Calculated properties

CsCl-type lithium auride
functional: r²SCAN
unit cell volume (Z = 1): 29.61 Å³

hexagonal TaZnPd6 [P-6m2]
functional: r2SCAN+rVV10
unit cell volume (8 atoms): 117.7 Å³

Ga4SbAs3 [P3m1]
functional: PET-MAD-S 1.6 (machine-learned potential)
volume of the conventional unit cell: 194.6 Å³
number of atoms in the cell: 8

SnGe [P63mc]
functional: SevenNet-0 (machine-learned potential)
unit-cell volume (4 atoms): 120.1 Å³

rhombohedral Ca2PtNi3 [R-3m]
functional: HSE
volume of the unit cell (hexagonal axes): 289.7 Å³
number of atoms in the cell: 18

tetragonal AlPt2 [I4/mmm]
functional: GGA-PBE
volume of the conventional unit cell (Z = 2): 89.54 Å³

InAl3P2As2 [P3m1]
functional: r2SCAN+D3(BJ)
unit cell volume (8 atoms): 181.2 Å³
volume per atom: 22.65 Å³

monoclinic LiAl2Pt3Pd6 [C2/m]
functional: HSE
cell volume V (Z = 2): 347.2 Å³

B2 cobalt monoaluminide
functional: GGA-PBEsol
cell volume V: 22.68 Å³
number of formula units Z: 1

LiF [Fm-3m]
functional: GGA-PBEsol
volume of the unit cell (8 atoms): 64.15 Å³
volume per atom: 8.018 Å³

tetragonal silver indium ditelluride [I-42d]
functional: r²SCAN
unit cell volume (Z = 4): 544.9 Å³

orthorhombic ScNbSi2 [Pmn2_1]
functional: GGA-PBEsol
unit cell volume (8 atoms): 129.0 Å³

tetragonal BaGa2ZrO6 [P4/mmm]
functional: GGA-PBEsol
unit cell volume: 112.2 Å³
number of formula units Z: 1
volume per atom: 11.22 Å³

tetragonal sodium orthothiostannate [P-42_1c]
functional: r²SCAN
volume of the unit cell (Z = 2): 426.8 Å³
volume per atom: 23.71 Å³

CsCl-type magnesium monoxide
functional: GGA-PBEsol
cell volume V (Z = 1): 18.29 Å³
volume per atom: 9.145 Å³

Mg3Zn3SSe5 [P3m1]
functional: RPBE
conventional cell volume: 308.9 Å³
number of formula units Z: 1

rock-salt indium monophosphide
functional: GGA-PBEsol
cell volume (8 atoms): 162.6 Å³

Ta8CoSiSb4H2 [I422]
functional: r²SCAN
cell volume: 558.7 Å³
number of formula units Z: 2

monoclinic AgGaSe2O8 [C2/m]
functional: PET-MAD-S 1.6 (machine-learned potential)
conventional cell volume (24 atoms): 320.3 Å³
volume per atom: 13.34 Å³

hexagonal InMo3S3 [P6_3/m]
functional: r²SCAN
cell volume V (Z = 2): 291.3 Å³

monoclinic HfCoPt2Si4 [Pm]
functional: GGA-PBE
cell volume: 119.2 Å³
number of formula units Z: 1

trigonal Cd2Zn2S3Se [P3m1]
functional: GGA-PBEsol
unit cell volume (8 atoms): 182.0 Å³
volume per atom: 22.75 Å³

triclinic Ca(OF2)2(PF6)2 [P-1]
functional: r2SCAN+rVV10
unit cell volume (21 atoms): 273.6 Å³

rhombohedral Sb3As [R-3m]
functional: PET-OMat-S (machine-learned potential)
cell volume (hexagonal axes): 715.3 Å³
number of atoms in the cell: 24

Mg2HfPO6 [R3]
functional: GGA-PBEsol
cell volume (hexagonal axes, 30 atoms): 330.1 Å³

L11 PtCu
functional: DFT-LDA
unit-cell volume (hexagonal axes, Z = 3): 78.27 Å³
volume per atom: 13.04 Å³

Ge4SeF6 [R3]
functional: rev-vdW-DF2
cell volume (hexagonal axes): 591.3 Å³
number of formula units Z: 3

cubic LiTaPtZn [F-43m]
functional: PET-OMat-S (machine-learned potential)
unit-cell volume (Z = 4): 235.8 Å³

tetragonal HfPd2Cu [I4/mmm]
functional: optB88-vdW
volume of the conventional unit cell (8 atoms): 124.7 Å³

monoclinic ReTc2O6 [P2_1]
functional: r²SCAN
unit cell volume: 189.0 Å³
number of formula units Z: 2

rhombohedral V6GaN [R-3]
functional: r²SCAN
cell volume (hexagonal axes, 24 atoms): 302.0 Å³

hexagonal ErPt5 [P6/mmm]
functional: GGA-PBEsol
unit cell volume: 106.3 Å³
number of atoms in the cell: 6
volume per atom: 17.72 Å³